Within r2SCAN meta-GGA, tetragonal Sc4Ni3Ga16 (#123) is found to have an energy above hull (E_hull) of 8 meV atom⁻¹, a cohesive energy of 3.78 eV/atom, a N(E_F) of 0.26 per eV per atom, a Sommerfeld parameter γ from the bare DOS at E_F of 14.3 mJ/(mol K²) and a mass density of 6.63 g/cc.